Task: estimate the r2SCAN result for Mg2Si in Fm-3m (-2.4% uniaxial strain along [111]).
Answer: ΔE vs. the undeformed cell 4.735 meV atom⁻¹ and longitudinal stress in uniaxial tension (+) or compression (−) -3.035 GPa

Q: What does MACE-MPA-0 (machine-learned potential) give for BaAu2 in P6/mmm (+1% biaxial strain in the (10-10) plane)?
A: The ΔE vs. the undeformed cell is 0.887 meV atom⁻¹ and the average in-plane stress (σxx + σyy)/2 (tensile > 0) is 0.477 GPa.

Q: What does LDA give for zinc-blende AlP in F-43m (+0.8% biaxial strain in the (110) plane)?
A: The ΔE vs. the undeformed cell is 1.457 meV atom⁻¹ and the average in-plane stress (σxx + σyy)/2 (tensile > 0) is 1.451 GPa.

Task: estimate the r²SCAN+rVV10 result for hexagonal SiC (carborundum) in P-6m2 (+3.6% biaxial strain in the (0001) plane).
Answer: ΔE vs. the undeformed cell 73.58 meV atom⁻¹ and average in-plane stress (σxx + σyy)/2 (tensile > 0) 21.62 GPa

Task: estimate the SevenNet-0 (machine-learned potential) result for blue gold (AuIn2) (-1% uniaxial strain along [001]).
Answer: ΔE vs. the undeformed cell 0.213 meV atom⁻¹ and longitudinal stress in uniaxial tension (+) or compression (−) -0.269 GPa

Q: What does MACE-MPA-0 (machine-learned potential) give for rhombohedral ordered Mg0.5Cd0.5SnO3 in R3 (-2% biaxial strain in the (0001) plane)?
A: The ΔE vs. the undeformed cell is 10.34 meV atom⁻¹ and the average in-plane stress (σxx + σyy)/2 (tensile > 0) is -6.687 GPa.

Q: What does r2SCAN give for NaNCO in R3m (+1.2% biaxial strain in the (0001) plane)?
A: The ΔE vs. the undeformed cell is 0.354 meV atom⁻¹ and the average in-plane stress (σxx + σyy)/2 (tensile > 0) is 0.530 GPa.

Task: estimate the PBEsol+D3 result for tetragonal ordered Mg0.5Cd0.5S in P-4m2 (+2% biaxial strain in the (001) plane).
Answer: ΔE vs. the undeformed cell 2.407 meV atom⁻¹ and average in-plane stress (σxx + σyy)/2 (tensile > 0) 0.824 GPa

Q: What does r2SCAN give for cubic boron monoarsenide (+1.6% uniaxial strain along [001])?
A: The ΔE vs. the undeformed cell is 2.740 meV atom⁻¹ and the longitudinal stress in uniaxial tension (+) or compression (−) is 4.257 GPa.

Q: What does PBE give for monoclinic In5GaAsP2Sb3 in Pm (+5.4% shear strain between [010] and [001])?
A: The ΔE vs. the undeformed cell is 5.692 meV atom⁻¹ and the shear stress is 1.107 GPa.

Task: estimate the MACE-MPA-0 (machine-learned potential) result for Ga6P4SbAs in Pm (-2.4% biaxial strain in the (001) plane).
Answer: ΔE vs. the undeformed cell 12.41 meV atom⁻¹ and average in-plane stress (σxx + σyy)/2 (tensile > 0) -3.774 GPa

Q: What does CHGNet 0.3.0 (machine-learned potential) give for rhombohedral LaNi3 in R-3m (+1% biaxial strain in the (0001) plane)?
A: The ΔE vs. the undeformed cell is 1.335 meV atom⁻¹ and the average in-plane stress (σxx + σyy)/2 (tensile > 0) is 1.333 GPa.

Task: estimate the PET-OMAD-S+D3(BJ) (machine-learned potential) result for tetragonal ordered Sn0.5Ge0.5O2 in I-4m2 (-3% biaxial strain in the (100) plane).
Answer: ΔE vs. the undeformed cell 23.57 meV atom⁻¹ and average in-plane stress (σxx + σyy)/2 (tensile > 0) -11.25 GPa

Task: estimate the LDA result for Si2GeSn in Pmm2 (+1.5% biaxial strain in the (001) plane).
Answer: ΔE vs. the undeformed cell 3.921 meV atom⁻¹ and average in-plane stress (σxx + σyy)/2 (tensile > 0) 1.779 GPa

Task: estimate the rigid-ion Morse (force field) result for alpha-quartz silicon(IV) oxide in P3121 (+0.75% biaxial strain in the (0001) plane).
Answer: ΔE vs. the undeformed cell 0.403 meV atom⁻¹ and average in-plane stress (σxx + σyy)/2 (tensile > 0) 0.672 GPa

Task: estimate the PET-OMat-S (machine-learned potential) result for wurtzite zinc(II) sulfide (+1.6% biaxial strain in the (0001) plane).
Answer: ΔE vs. the undeformed cell 4.734 meV atom⁻¹ and average in-plane stress (σxx + σyy)/2 (tensile > 0) 2.240 GPa